Calculated properties

CLaSc(0 1 0) slab in Pmmn, No. 59, 13.7 Å slab
functional: r2SCAN+SOC
computed band gap E_g: 0.00 eV

Ir₂Pb₃S₃ in R-3, No. 148
functional: r2SCAN+rVV10
formation energy from the elements: -0.35 eV per atom

LaRu2Ga2C in P4/mmm
functional: r2SCAN
L*: 74
colour parameter a*: -2
b*: 5

Sr3Ga2As4 in C2/c
functional: r2SCAN+rVV10
computed band gap E_g: 1.07 eV

GaIrMnNb in F-43m, No. 216, Ir-193 Mossbauer data
functional: r2SCAN
Ir isomer shift δ (vs. Ir metal): 0.64 mm/s

CHfNNb in I4₁md, No. 109
functional: HSE06
formation energy from the elements: -1.19 eV per atom

C₂OZr₃ in C2/m, No. 12
functional: r2SCAN
formation energy from the elements: -1.69 eV per atom

body-centered cubic V (100) on a cubic CdTe (100) substrate
functional: r2SCAN+rVV10
minimum distance across the interface d_min: 2.62 angstrom
interfacial dipole: 0.128 eV